We ran DFT (r2SCAN) on LiSn2P3 (Cmc21) and found that its net magnetic moment is 0.00 μB/formula unit.

We ran mBEEF on tetragonal Fe3 Pb1 (#99) (remark: not the ground state) and found that its net magnetic moment is 0.00 μB/formula unit.

When cubic Co4 Ir1 Ta1 (#216) is calculated with DFT (r2SCAN), the net magnetic moment is 7.49 μB/formula unit.

When AlN (R-3) is calculated with DFT (r2SCAN), the net magnetic moment is 0.00 μB/formula unit.

When cubic Ca1 O4 Sr3 (#221) is calculated with r²SCAN+rVV10, the net magnetic moment is 0.00 μB/formula unit.

We ran DFT (r2SCAN) on monoclinic B1 La1 Mg1 O4 (#14) and found that its net magnetic moment is 0.00 μB/formula unit.

We ran HSEsol on hexagonal La3 O6 V1 (#189) (remark: another spin order may be lower) and found that its net magnetic moment is 2.0 μB/formula unit.

We ran DFT (PBEsol) on tetragonal O6 V1 W2 (#136) (remark: other calculations of this phase find no net moment) and found that its net magnetic moment is 1.61 μB/formula unit.

We ran r²SCAN+rVV10 on tetragonal In2 Mg1 Se4 (#121) and found that its net magnetic moment is 0.00 μB/formula unit.

When WCo8 (I4/mmm) is calculated with DFT (LDA), the net magnetic moment is 8.72 μB/formula unit.

When rhombohedral Ba2 Bi1 Nb1 O6 (#148) is calculated with r²SCAN+rVV10, the net magnetic moment is 0.00 μB/formula unit.

We ran DFT (r2SCAN) on Y4ScMg3 (P4/mmm) and found that its net magnetic moment is 0.00 μB/formula unit.